NaLiMnO3 (sodium lithium manganese oxide) [C2/m] | r2SCAN+U shifted to the HSE06 gap | refractive index n for 589 nm light polarised normal to (001): 2.13 | refractive index along the b axis at 589 nm: 2.28 | refractive index for 589 nm light polarised parallel to the a-axis: 2.36
YO2H [P21/m] | r2SCAN shifted to the HSE06 gap | refractive index n for 589 nm light polarised normal to (001): 1.82 | refractive index along the b axis at 589 nm: 1.87 | refractive index for 589 nm light polarised parallel to the a-axis: 1.87
BaBi2O4 [R-3m] | r2SCAN+rVV10 shifted to the HSE06 gap | ordinary refractive index at 589 nm: 2.32 | refractive index along the c axis at 589 nm: 2.14
Rb3La2SmS6 (rubidium lanthanum samarium sulfide) [C2/m] | r2SCAN+rVV10 shifted to the HSE06 gap | refractive index n for 589 nm light polarised normal to (001): 2.15 | refractive index along the b axis at 589 nm: 2.28 | refractive index for 589 nm light polarised parallel to the a-axis: 2.28
ZnTa2O6 (zinc tantalum oxide) [Pbcn] | r2SCAN shifted to the HSE06 gap | refractive index for 589 nm light polarised parallel to the a-axis: 2.23 | refractive index along the b axis at 589 nm: 2.16 | refractive index along the c axis at 589 nm: 2.22
ScCaAsO [Pmma] | r2SCAN shifted to the HSE06 gap | refractive index for 589 nm light polarised parallel to the a-axis: 3.31 | refractive index along the b axis at 589 nm: 2.38 | refractive index along the c axis at 589 nm: 2.87
Ca2IClF2 [P4mm] | r2SCAN shifted to the HSE06 gap+SOC | ordinary refractive index at 589 nm: 1.89 | refractive index along the c axis at 589 nm: 1.83
ScYGe2O7 [C2] | r2SCAN shifted to the HSE06 gap | refractive index at 8° from [001] at a wavelength of 589 nm: 1.80 | refractive index along the b axis at 589 nm: 1.83 | refractive index (589 nm, nearly ⊥ bc plane): 1.84